DFT results

Calculations on Pm-3m TiRu(100) on Fm-3m SnTe(100), fit 3 with r2SCAN+rVV10 yield a shortest nearest-neighbour distance across the interface of 2.76 Å and an interfacial dipole of -0.518 eV. With DFT (r2SCAN), we obtain for Sr10MgRu4O20 (I4/m) a G-modulus of 75.2 GPa, a Young's modulus of 190 GPa, a Poisson ratio of 0.26, a crystallographic density Dx of 5.63 g cm⁻³, a bulk modulus of 134 GPa and an elastic anisotropy (universal index) of 0.13. With DFT (r2SCAN), we obtain for hexagonal beryllium sulphide (P63mc) an electron polaron effective mass of 0.66 m_0. With r2SCAN+rVV10, we obtain for orthorhombic InAsSe (Pnma) (temp. 600 K) a frequency at 50% cumulative lattice thermal conductivity of 33 cm⁻¹ and a frequency at 90% cumulative lattice thermal conductivity of 88 cm⁻¹. With r2SCAN+rVV10, we obtain for monoclinic RbTl3U2S6 (C2/m) an E_hull of 46 meV per atom, a cohesion energy of 4.45 eV per atom, a crystallographic density Dx of 6.66 g cm⁻³ and a ΔEf with SOC of -1.215 eV per atom. Calculations on ZnSiAsP (I212121) (at 600 K) with DFT (r2SCAN) yield a frequency ω at which the normalized cumulative κL of 100 nm grains reaches 50% of 66 cm⁻¹ and a frequency ω at which the normalized cumulative κL of 100 nm grains reaches 90% of 144 cm⁻¹. With DFT (r2SCAN), we obtain for monoclinic Rb2CuAgZn2Se4 (C2/m) a lowest zone-center optical phonon frequency (negative if imaginary) of 22.67 cm⁻¹, a direction-averaged optical dielectric constant of 5.013 and a n∞ (orientational average) of 2.239. With DFT (r2SCAN), we obtain for LaCmO2Cl2 (P4mm) a number of electrons in occupied 5d states per La atom of 1.2, a normalized first moment of the occupied La 5d projected density of states about the VBM of -2.53 eV, a number of electrons in occupied 4f states per La atom of 0.2, a normalized first moment of the occupied La 4f projected density of states about the VBM of -1.55 eV, a Cm 6d orbital occupancy per atom of 1.2 and a mean energy of filled Cm 6d states referenced to the top of the valence band of -2.49 eV. Calculations on a K atom occupying a Ba lattice site in hexagonal BaGa(BO3)F2 (P63/m) with r2SCAN with HSE06 band edges (remark: further charges may be stable) yield a photoluminescence linewidth at 300 K for recombination of a conduction-band electron with the defect in charge state 0 of 0.86 eV. Calculations on a-In2O3–MgO (56.2 mol% In2O3, 43.8 mol% MgO) with DFT (r2SCAN) (remark: a learned potential made the glass) yield a dielectric constant κ (static) of 14.692. Calculations on cubic Cr3Sn (Pm-3n) with DFT-PBEsol yield a νH of 0.305, a vL (polycrystal) of 6.351 km/s, a vt (polycrystal) of 3.364 km/s and an elastic Debye temperature θD of 472.9 K. With r2SCAN+rVV10, we obtain for orthorhombic sulfur monochloride (Fdd2) an E_hull of 0.0 meV per atom, a cohesion energy of 2.46 eV per atom and a crystallographic density Dx of 2.12 g cm⁻³. With DFT (r2SCAN), we obtain for Mn2Al3 (P4132) an orientation-averaged linear expansion coefficient α(300 K) of 16.9 ×10⁻⁶ K⁻¹, a mean coefficient of linear thermal expansion from 300 to 1000 K of 18.4 ×10⁻⁶ K⁻¹, a direction-averaged linear thermal expansivity at 300 K from a full quasi-harmonic calculation of 18.2 ×10⁻⁶ K⁻¹, an electronic part of the thermal expansion of 0.1 ×10⁻⁶ K⁻¹, a Grüneisen parameter γ at 300 K of 1.54 and a thermal pressure coefficient γV at 300 K of 4.1 MPa/K. Calculations on monoclinic PdTi2Se6 (C2/m) with r2SCAN+rVV10 yield a V/N of 22 Å³/atom. With r2SCAN + SOC, we obtain for holes in the valence band of monoclinic Ge2OF4 (Cc) (remark: The holes are so heavy that they may hop rather than move in bands, which the calculation assumes) a peak thermoelectric power factor per relaxation time at 300 K of 6.3 ×10¹⁰ W/(m K² s), a peak thermoelectric power factor per relaxation time at 600 K of 11 ×10¹⁰ W/(m K² s) and a peak thermoelectric power factor per relaxation time at 900 K of 13 ×10¹⁰ W/(m K² s). Calculations on Mg3TaIr4 (P4/mmm) with DFT (r2SCAN) yield a reflectance at 450 nm of 51 %, a reflectance at 550 nm of 56 %, a reflectance at 633 nm of 50 % and a reflectance at 650 nm of 50 %. Calculations on hexagonal BaZnOTe (P63mc) with r2SCAN+rVV10 yield a computed Eg^dir of 2.38 eV and a computed band gap with SOC of 2.13 eV. With r2SCAN+rVV10, we obtain for tetragonal TlBCl4 (P-421c) a crystallographic density Dx of 3.78 g cm⁻³. Calculations on monoclinic NbNiPt (C2/c) (ε_biax = +3% in the (001) plane) with DFT (r2SCAN) yield a V/N of 15 Å³/atom. Calculations on tetragonal Ba2Ca2BiAsO (I4mm) with r2SCAN+rVV10 yield a Ba-projected mean phonon frequency of 83 cm⁻¹, a Ca-projected mean phonon frequency of 183 cm⁻¹, a Bi-projected mean phonon frequency of 76 cm⁻¹, an As-projected mean phonon frequency of 116 cm⁻¹ and an O-projected mean phonon frequency of 288 cm⁻¹. With DFT (r2SCAN), we obtain for trigonal NaAgCdSeS (P3m1) (superlattice with 2/2 periodicity) a formation enthalpy of -0.7 eV per atom. Calculations on monoclinic ZrMoSn2S8 (C2/m) with hybrid DFT (HSE06) yield a computed electronic band gap of 0.0 eV. With r2SCAN+rVV10, we obtain for monoclinic Cs3Y2PaS6 (C2/m) a ρλ along the worst axis of 95.0 ×10⁻¹⁶ Ω m². Calculations on C19H19NO (Cc) with r2SCAN+rVV10 shifted to the HSE06 gap yield an E_onset (direct absorption, α = 1/μm) of 4.45 eV, a computed absorption onset energy minus bandgap of 0.02 eV, an E_onset (direct absorption, α = 10/μm) of 5.11 eV, a direct optical absorption coefficient α at λ = 589 nm of 0.00 per μm and a theoretical maximum power conversion efficiency of a 0.5 μm thick solar cell from direct absorption of 0.0 %. Calculations on monoclinic FeRhSe4 (P21/c) with DFT (r2SCAN) yield a Vzz(Fe) of -4.53 ×10²¹ V/m², a Fe quadrupolar asymmetry parameter ηQ of 0.63, a Vzz(Rh) of -3.65 ×10²¹ V/m² and a Rh quadrupolar asymmetry parameter ηQ of 0.79. Calculations on cubic TiNb3C4 (Pm-3m) with SCAN+rVV10 yield a V/N of 11 Å³/atom. Calculations on monoclinic Ti3Ni7 (C2/m) with DFT (r2SCAN) yield an optical dielectric constant (real part, 633 nm) of 12 and an optical dielectric constant (imaginary part, 633 nm) of 36. Calculations on rhombohedral BaCuZnGa (R3m) with DFT (r2SCAN) yield an electronic density of states at the Fermi level N(EF) of 0.53 per eV per atom. With DFT (r2SCAN), we obtain for hexagonal SrRh6SiBi3 (P-6m2) a L* (CIELAB colour) of 79, a color coordinate a* of 0.00, a CIELAB b* (+ yellow, − blue) of 0.00 and a CIE 1976 a,b chroma of 1. Calculations on Al substituting for Zn (next to 3 S and 1 Te) in Cd2Zn2S3Te (Pm) (1 in 8) with DFT (LDA) yield an energy of substitution of 0.4 eV. Calculations on MnCr2O8 (P-3) with r2SCAN+U+rVV10 yield a site-projected magnetic moment of Mn of 2.52 Bohr magnetons and a site-projected magnetic moment of Cr of 0.04 Bohr magnetons. Calculations on cubic plutonium dihydride (Fm-3m) with DFT (r2SCAN) yield an optical dielectric constant (real part, 633 nm) of 0.59 and an optical dielectric constant (imaginary part, 633 nm) of 9.8.